DFT results

Sr3Si4 (space group P42/mnm) by HSE06 => calculated direct gap E_g^dir 0.46 eV, calculated E_g^SOC 0.37 eV, calculated E_g^dir (with SOC) 0.45 eV
WCo2Zn (space group P4/mmm, #123) by PBEsol => Debye temperature derived from elastic moduli 431.0 K
chromium diselenide (space group R3m, #160) by r2SCAN+rVV10 => per-atom electron population of the occupied Cr(3d) states 5.0, VBM-referenced center of mass of the occupied Cr 3d partial DOS -2.03 eV, per-atom electron population of the occupied Se(4p) states 4.3, VBM-referenced center of mass of the occupied Se 4p partial DOS -2.84 eV
cubic antiperovskite Ti3TlN by PBEsol => magnetic moment 0.00 Bohr magnetons per atom